AgCuCl2 (space group P2/m, no. 10) / r2SCAN+rVV10 / net magnetic moment: 0.00 μB/formula unit
TiNb2C2 (space group C2/c, no. 15) / r²SCAN / net magnetic moment: 0.00 μB/formula unit
Na2SnO2 (space group P212121) / r²SCAN / net magnetic moment: 0.00 μB/formula unit
AgInGa2As2S2 (space group Pmm2, no. 25) / HSE06 / net magnetic moment: 0.00 μB/formula unit
HfZrN2Se (space group P-6m2, no. 187) / r²SCAN / net magnetic moment: 0.00 μB/formula unit
ZrFe4Si2 (space group P42/mnm) / r²SCAN (remark: other calculations of this phase find no net moment) / net magnetic moment: 9.19 μB/formula unit
BaCaTi2O6 (space group R3m, no. 160) / r²SCAN / net magnetic moment: 0.00 μB/formula unit
K2CuBi (space group Cmcm, no. 63) / r2SCAN+rVV10 / net magnetic moment: 0.00 μB/formula unit
NbTe2 (space group C2/m) / r²SCAN / net magnetic moment: 0.00 μB/formula unit
K3Ta3O6(BO3)2 (space group P-62m, no. 189) / r²SCAN / net magnetic moment: 0.00 μB/formula unit
Cs2NiBr5 (space group I4mm, no. 107) / vdW-DF-C09 / net magnetic moment: 1.00 μB/formula unit
Ni3GaN (space group Pm-3m) / HSE06 / net magnetic moment: 0.00 μB/formula unit
calcium perchlorate (space group I-4, no. 82) / r²SCAN / net magnetic moment: 0.00 μB/formula unit
cubic SrMn7O12 / PBE+U / net magnetic moment: 27.0 μB/formula unit
Sr2TcO4 (space group I4/mmm) / r²SCAN / net magnetic moment: 0.00 μB/formula unit
Zn2B2O5 (space group Cm, no. 8) / r2SCAN+rVV10 / net magnetic moment: 0.00 μB/formula unit
ilmenite silver antimonate (space group R-3, no. 148) / r2SCAN+U / net magnetic moment: 0.00 μB/formula unit
Tb3Cu4Sn2Ge2 (space group Immm, no. 71) / r²SCAN (remark: 4f moments left out) / net magnetic moment: 0.00 μB/formula unit
Ni8Zn3Ga3Sn10 (space group R3m, no. 160) / OFR2 / net magnetic moment: 0.00 μB/formula unit
Ce2In5Cl12 (space group C2/m, no. 12) / r2SCAN+U / net magnetic moment: 0.00 μB/formula unit
BaTi2O4 (space group Amm2, no. 38) / r2SCAN+U / net magnetic moment: 0.00 μB/formula unit
Be8Si8SbAs3P12 (space group C2, no. 5) / HSE06 / net magnetic moment: 0.00 μB/formula unit
NaCuMnO4 (space group Imma, no. 74) / r2SCAN+U / net magnetic moment: 1.00 μB/formula unit
cesium niobate (space group Pbcm, no. 57) / r²SCAN / net magnetic moment: 0.00 μB/formula unit